Formula, Space group, Case, Functional, Remark, Result
CoGaSn intermetallic, No. 139, -, DFT-r2SCAN, -, Co–Ga nearest-neighbor distance 2.40 Å; Co–Sn nearest-neighbor distance 2.59 Å
Pd2Pt5Cu intermetallic, No. 139, -, DFT-r2SCAN, -, principal component of the electric field gradient at the copper site 0.17 ×10²¹ V/m²; EFG asymmetry parameter η at the Cu site 0.00; magnitude of the Cu quadrupole coupling constant 0.923 MHz; highest ν_NQR(Cu) 0.461 MHz
tantalum chromium boride (TaCrB), No. 62, -, DFT-r2SCAN, -, magnetic moment per atom 0.00 μ_B/atom
BaYSe2F, P4/mmm, -, r2SCAN + spin-orbit coupling, -, intrinsic S at 900 K -292 μV K⁻¹
SrAu2Ga5 intermetallic, No. 12, -, DFT-r2SCAN, -, bare conduction-electron plasma energy E_p 4.97 eV; minimum unscreened plasma energy over polarizations 4.60 eV; energy of the lowest plasmon mode 13.06 eV; localized surface plasmon resonance quality factor −ε_1/ε_2 at 633 nm 0.34; solar absorptance at zero transmittance 32 %; VLT (10 nm film) 15 %
vanadium sulfide (V3S), No. 133, -, DFT-r2SCAN, -, first moment of the normalized vanadium partial phonon density of states 239 cm-1; first moment of the normalized sulfur partial phonon density of states 330 cm-1
SiS2(010) [Ibam] on a PbSe(100) [Fm-3m] substrate, -, -, r2SCAN+rVV10, -, ideal work of separation 0.23 J/m²; shortest distance across the interface 3.45 Å; potential step due to the interface dipole -0.11 eV
a-Si26B11.8Al4.2O22N36, -, -, r2SCAN+rVV10, a learned potential made the glass, harmonic phonon specific heat at 500 K 1.03 J/(g K); harmonic phonon specific heat at 600 K 1.11 J/(g K)
scandium ruthenium telluride (Sc7Ru2Te2), No. 44, -, DFT-r2SCAN, -, G-modulus 38 GPa; modulus of elasticity 99 GPa
(VO)2(SeO3)2·5H2O, No. 15, -, DFT-HSE06, -, calculated bandgap energy 3.80 eV
3C-SiC, -, "tin interstitial migration, q = +4", RPA+ on r2SCAN's orbitals, this method missed its lab check, 3D migration barrier 4.83 eV
Hf0.111Zr0.889Se2, P-3m1, random alloy, DFT-HSE06, -, calculated bandgap energy 0.98 eV
AgAu2SiTe4, No. 121, -, r2SCAN+rVV10, -, density of states at the Fermi energy including spin-orbit interaction 0.58 per eV per atom
ScHf4Rh5 intermetallic, No. 123, -, DFT-r2SCAN, -, mean Bader basin volume V_Bader of Sc 10.4 Å3; mean Bader basin volume V_Bader of Hf 13.2 Å3; mean Bader basin volume V_Bader of Rh 21.6 Å3
NaMnGe2O6, No. 15, -, r2SCAN+U, -, E above hull 3 meV/atom; D_calc 4.56 g/cm3
X1-Y2SiO5, -, Si(i), r2SCAN with HSE06 band edges, further charges may be stable, "PL FWHM (300 K, hole capture, initial charge -2) 0.64 eV"
Ba4IrGa3 intermetallic, No. 25, -, DFT-r2SCAN, -, density of states at the Fermi energy including spin-orbit interaction 0.78 per eV per atom
C6H10ClN3, C2/c, -, r2SCAN+rVV10, -, E above hull 127 meV/atom; cohesive energy 4.50 eV/atom; D_calc 1.39 g/cm3
magnesium zinc thorium nitride (MgZnTh2N4), No. 25, -, DFT-r2SCAN, -, atomic volume 15.7 A^3/atom
Cu2InAlSe4, I-4, Si on Al's site, DFT-HSE06, -, transition level ε(+/0) measured from the VBM 1.45 eV; transition level ε(+/0) measured down from the CBM 0.01 eV
TcI2Cl2, Immm, -, r2SCAN+rVV10, -, maximum local spin magnetic moment μ_spin within a sphere 1.66 μ_B
Mg2ZnInGa, P21/m, -, DFT-r2SCAN, -, 11 component of the elastic stiffness tensor in Voigt notation 82.6 GPa; 12 component of the elastic stiffness tensor in Voigt notation 38.5 GPa; 13 component of the elastic stiffness tensor in Voigt notation 36.9 GPa; 22 component of the elastic stiffness tensor in Voigt notation 72.4 GPa; 23 component of the elastic stiffness tensor in Voigt notation 44.0 GPa; 33 component of the elastic stiffness tensor in Voigt notation 73.9 GPa
calcium bismuth niobium oxide (Ca2BiNbO6), No. 12, -, DFT-PBEsol, -, lowest Γ-point phonon frequency excluding acoustic modes (imaginary reported as negative) -78.16 cm-1; mean clamped-ion dielectric constant 6.083; static refractive index n(0) averaged over directions 2.466
Si2N2O, No. 36, F(O)-H(i) pair, DFT-HSE06, -, metastable transition level ε(2+/+) measured from the VBM 3.02 eV; metastable transition level ε(2+/+) measured down from the CBM 3.59 eV; metastable transition level ε(−/2−) measured from the VBM 4.39 eV; metastable transition level ε(−/2−) measured down from the CBM 2.21 eV